Within r2SCAN+rVV10, Ga2S2Se2Zn [P-42m] is found to have a volume of the unit cell of 307.7 Å³ and a number of atoms in the cell of 14.

nickel carbide [P6322] was studied in HSE06 hybrid DFT, where its volume of the unit cell equals 76.06 Å³ and its number of formula units Z equals 2.

Within GGA-PBEsol, CGaTa2 [R3m] is found to have a volume of the unit cell (hexagonal axes, Z = 3) of 167.7 Å³ and a volume per atom of 13.98 Å³.

Within r2SCAN meta-GGA, InNb2Ti2 [C2/m] is found to have a volume of the unit cell (Z = 2) of 183.3 Å³ and a volume per atom of 18.33 Å³.

Within SevenNet-l3i5 (machine-learned potential), Al4Pt2GaGe [P-6m2] is found to have a volume of the unit cell of 133.5 Å³, a number of formula units Z of 1 and a volume per atom of 16.69 Å³.

Within r2SCAN meta-GGA, CdNa2O4Pb [I-42m] is found to have a volume of the unit cell (16 atoms) of 264.2 Å³.

Within r2SCAN meta-GGA, hafnium disilicide [Fm-3m] is found to have a volume of the unit cell of 242.3 Å³ and a number of formula units Z of 4.

ordered YCl1.5Br1.5 [Pm] was studied in GGA-PBEsol, where its volume of the unit cell equals 223.5 Å³ and its number of atoms in the cell equals 8.

Within GGA-PBEsol, NaHf2N3 [P-3m1] is found to have a volume of the unit cell (Z = 1) of 74.64 Å³ and a volume per atom of 12.44 Å³.

C4Nb3Zr [Cmmm] was studied in r2SCAN meta-GGA, where its volume of the unit cell equals 186.4 Å³ and its number of atoms in the cell equals 16.

ordered In2S1.5Se1.5 [P2/m] was studied in vdW-DF, where its volume of the unit cell (10 atoms) equals 274.0 Å³ and its volume per atom equals 27.40 Å³.

Within HSE06 hybrid DFT, MgOPb3 [Pm-3m] is found to have a volume of the unit cell of 124.7 Å³ and a number of atoms in the cell of 5.

Within HSE06 hybrid DFT, AuGeSb [P213] is found to have a volume of the unit cell of 264.3 Å³ and a number of formula units Z of 4.

HfPd2Se6 [C2/m] was studied in r2SCAN+rVV10, where its volume of the unit cell equals 417.5 Å³, its number of atoms in the cell equals 18 and its volume per atom equals 23.19 Å³.

Within HSEsol, BeMn3Te4 [Cm] is found to have a volume of the unit cell (16 atoms) of 460.4 Å³.

GeSi5 [Fmm2] was studied in GGA-PBEsol, where its volume of the unit cell (Z = 8) equals 1037 Å³ and its volume per atom equals 21.61 Å³.

Within GGA-PBEsol, Al3As4Ga3Sb2 [P3m1] is found to have a volume of the unit cell (Z = 1) of 299.0 Å³.

Within r2SCAN meta-GGA, YFe2SiC [Cmcm] is found to have a volume of the unit cell of 271.4 Å³ and a number of formula units Z of 4.

ordered Hf0.5Ti0.5O2 [I41/a] was studied in r2SCAN meta-GGA, where its volume of the unit cell equals 254.7 Å³, its number of atoms in the cell equals 24 and its volume per atom equals 10.61 Å³.

Within PET-OMat-S (machine-learned potential), N4NbTi3 [I4/mmm] is found to have a volume of the unit cell of 160.2 Å³ and a number of atoms in the cell of 16.

CsRbTe [F-43m] was studied in MS1, where its volume of the unit cell (Z = 4) equals 693.1 Å³ and its volume per atom equals 57.76 Å³.

Zr10MnW [P-1] was studied in PET-OMat-S (machine-learned potential), where its volume of the unit cell equals 257.2 Å³ and its number of atoms in the cell equals 12.

N5TaY2Zn2 [Cm] was studied in r2SCAN meta-GGA, where its volume of the unit cell equals 2139 Å³, its number of formula units Z equals 16 and its volume per atom equals 13.37 Å³.

Within r2SCANh, Pb2SSeSnTe [Cm] is found to have a volume of the unit cell (Z = 4) of 724.2 Å³.